{"compound": "InFeCoO4", "space_group": "R3m", "method": "r2SCAN+U", "spin-spiral energy gain over the lowest collinear state [meV per magnetic atom]": 6.1, "magnitude of the spin-spiral wave vector q [° per nm]": 369, "modulation period of the spiral spin structure [Å]": 10, "departure from collinearity between the closest mutually rotated neighbouring moments in the spiral [degrees]": 62}